compound & symmetry & method & result \\
\hline
Ta4Zr & P-1 & PBEsol & cell volume 92.49 Å³; number of formula units Z 1 \\
K$_{2}$O$_{2}$STi & Cmcm & r2SCAN & cell volume V 456.7 Å³; number of atoms in the cell 24 \\
Y2Hf2N3 & C2/m & PBEsol & cell volume V (14 atoms) 207.2 Å³; volume per atom 14.80 Å³ \\
tetragonal C$_3$Sn & P$\bar{4}$m2, #115 & PET-MAD-S 1.6 (machine-learned potential) & unit-cell volume (4 atoms) 40.82 Å³; volume per atom 10.20 Å³ \\
triclinic In$_{15}$Ag$_{16}$CaSe$_{16}$S$_{15}$At & P1, #1 & HSEsol & cell volume (Z = 1) 1661 Å³; volume per atom 25.96 Å³ \\
As$_{2}$CsPZn$_{4}$ & P4/mmm & PBEsol & unit cell volume 174.5 Å³; number of formula units Z 1 \\
rhombohedral TiMgN$_2$ & R$\bar{3}$m, #166 & r2SCAN & cell volume (hexagonal axes) 117.2 Å³; number of formula units Z 3 \\
Ba6Ni2In & Immm & r2SCAN & unit cell volume 1464 Å³; number of formula units Z 4 \\